DFT results

Formula & Space group & Method & Plasma frequency ω$_p$ [eV] & v$_F$,rms [×10⁵ m/s] & Resistivity–mean free path product (ρλ) [×10⁻¹⁶ Ω m²] & Minimum plasma energy ħω_p [eV] & Plasma frequency along the direction where it is highest [eV] & Resistivity scaling figure of merit ρλ for the best axis [×10⁻¹⁶ Ω m²] \\
\hline
MgHfPt$_2$Al$_2$ & P$\bar{3}$m1, no. 164 & r2SCAN & 5.37 & 6.68 & 12.0 & 5.20 & 5.69 & 10.3 \\
Sc6PtSe2 & P-62m & r2SCAN & 2.23 & 1.92 & 21.8 & 1.35 & 3.35 & 10.3 \\